compound, symmetry, method, result
rhombohedral Pb4HgSe5, R-3m, PET-MAD-S 1.6 (machine-learned potential), "conventional cell volume (hexagonal axes, 30 atoms) 851.5 Å³"
tetragonal CsRb2Ga9, I-4m2, PBE, conventional cell volume (24 atoms) 640.0 Å³
Na2CaHfTe4, P2/m, HSE06, conventional cell volume (Z = 1) 245.2 Å³
khibinskite (K2ZrSi2O7), -, r2SCAN, conventional cell volume (48 atoms) 674.4 Å³
trigonal Zr3SSeTe4, P3m1, r2SCAN+rVV10, conventional cell volume (Z = 1) 258.7 Å³
hexagonal Ti3Mo3SiGe2, P-62m, PBEsol, conventional cell volume 137.9 Å³; number of atoms in the cell 9; volume per atom 15.33 Å³
hcp palladium, P6_3/mmc, SevenNet-l3i5 (machine-learned potential), conventional cell volume (2 atoms) 31.01 Å³
orthorhombic Ag4Al, Immm, PET-MAD-S 1.6 (machine-learned potential), conventional cell volume 168.9 Å³; number of formula units Z 2
cubic Li2CdPd, Fm-3m, MACE-MPA-0 (machine-learned potential), conventional cell volume (Z = 4) 246.9 Å³
trigonal MoSn4C5, P3m1, optB88-vdW, conventional cell volume (Z = 1) 161.8 Å³; volume per atom 16.18 Å³
orthorhombic Sr2FeAuS4, Pmc2_1, r2SCAN, conventional cell volume (16 atoms) 383.5 Å³
hexagonal TiCo6Si2Ge4, P-6m2, LDA, conventional cell volume 154.0 Å³; number of atoms in the cell 13
orthorhombic In2GaAl4P7, Imm2, MACE-MPA-0 (machine-learned potential), conventional cell volume (Z = 2) 624.8 Å³
tetragonal Ca5Hg3, I4/mcm, r2SCAN+rVV10, conventional cell volume 963.5 Å³; number of formula units Z 4
CsSbS2, P21/c, vdW-DF-cx, conventional cell volume 504.0 Å³; number of atoms in the cell 16
tetragonal LaAu2ZnGe, I-4m2, r2SCAN, conventional cell volume (10 atoms) 210.0 Å³